DFT results

Compound & Space group & System & Method & Seebeck coefficient at 300 K (doping 1e+18 per cm³) [μV/K] & Seebeck coefficient at 300 K (doping 1e+19 per cm³) [μV/K] & Seebeck coefficient at 300 K (doping 1e+20 per cm³) [μV/K] & Seebeck coefficient at 300 K (doping 1e+21 per cm³) [μV/K] \\
\hline
strontium aluminum oxide (Sr$_3$Al$_2$O$_6$) & I4/mmm, No. 139 & CB electrons & HSE06 with spin–orbit coupling & -436 & -244 & -94 & -38 \\